Simulation summary

We ran PBE+D3(BJ) on BiBr3 (#162) and found that its volume of the conventional unit cell is 282.8 Å³, its number of atoms in the cell is 8 and its volume per atom is 35.35 Å³. When Ca7Mg16BeF48 (Pm) is calculated with r²SCAN0, the volume of the conventional unit cell is 919.4 Å³ and the number of formula units Z is 1. We ran r2SCAN on MgZnTiO4 (#8) and found that its volume of the conventional unit cell (14 atoms) is 163.5 Å³. We ran PBE on Tl6NbAsSe8 (#215) and found that its volume of the conventional unit cell is 514.4 Å³ and its number of formula units Z is 1. We ran PBEsol on Na2TaNbO6 (R3) and found that its volume of the conventional unit cell (hexagonal axes, 30 atoms) is 356.7 Å³. When HfPdSi (P-62m) is calculated with PET-OMAD-S (machine-learned potential), the volume of the conventional unit cell is 142.7 Å³, the number of atoms in the cell is 9 and the volume per atom is 15.86 Å³. We ran r2SCAN on DyCu4Al (#187) and found that its volume of the conventional unit cell is 90.72 Å³ and its number of formula units Z is 1. When GeCSi6 (#8) is calculated with PBEsol, the volume of the conventional unit cell (Z = 2) is 281.9 Å³. When Hf2Sn (#194) is calculated with LDA, the volume of the conventional unit cell is 122.0 Å³ and the number of formula units Z is 2. We ran PBEsol on SnGe9 (#44) and found that its volume of the conventional unit cell is 477.8 Å³, its number of formula units Z is 2 and its volume per atom is 23.89 Å³. When RbKRuO4 (#11) is calculated with r2SCAN, the volume of the conventional unit cell (Z = 2) is 286.4 Å³. When Pd2AuLi (#225) is calculated with PET-MAD-S 1.6 (machine-learned potential), the volume of the conventional unit cell (Z = 4) is 243.8 Å³. When SrCoNiP2 (#119) is calculated with r2SCAN, the volume of the conventional unit cell is 166.6 Å³, the number of atoms in the cell is 10 and the volume per atom is 16.66 Å³. We ran r2SCAN on PtHg2 (#123) and found that its volume of the conventional unit cell (Z = 1) is 67.02 Å³. When Cd3HgTe4 (#160) is calculated with SevenNet-l3i5 (machine-learned potential), the volume of the conventional unit cell (hexagonal axes) is 876.8 Å³ and the number of formula units Z is 3. We ran PBEsol on VGe2 (Fddd) and found that its volume of the conventional unit cell is 342.7 Å³, its number of formula units Z is 8 and its volume per atom is 14.28 Å³.